DFT results

[r²SCAN+rVV10] melt-quenched amorphous Al10.8Si10.8Y9.3P5O64.2 (remark: a learned potential made the glass): glass-limit thermal conductivity at room temperature from Cahill's formula = 1.1 W/m-K, high-temperature minimum thermal conductivity (Cahill model) = 1.2 W/m-K, speed of sound (longitudinal) = 5.79 km/s, shear wave speed = 3.19 km/s
[r²SCAN+rVV10] amorphous Si89B6Al5 oxynitride with 45% N (remark: a learned potential made the glass): glass-limit thermal conductivity at room temperature from Cahill's formula = 1.4 W/m-K, high-temperature minimum thermal conductivity (Cahill model) = 1.8 W/m-K, speed of sound (longitudinal) = 7.99 km/s, shear wave speed = 4.61 km/s
[r²SCAN+rVV10] melt-quenched amorphous Si24.8Mg19.5O29N26.7 (remark: a learned potential made the glass): glass-limit thermal conductivity at room temperature from Cahill's formula = 1.4 W/m-K, high-temperature minimum thermal conductivity (Cahill model) = 1.9 W/m-K, speed of sound (longitudinal) = 8.13 km/s, shear wave speed = 4.55 km/s
[r²SCAN+rVV10] melt-quenched amorphous Si25Zr8.3O66.7 (remark: a learned potential made the glass): glass-limit thermal conductivity at room temperature from Cahill's formula = 0.94 W/m-K, high-temperature minimum thermal conductivity (Cahill model) = 1.1 W/m-K, speed of sound (longitudinal) = 5.27 km/s, shear wave speed = 3.05 km/s